Simulation summary

At the HSE06 level, Te2SeSO8 (space group Cm) shows a mean Se–neighbor distance (3 nearest neighbors) of 1.700 angstrom.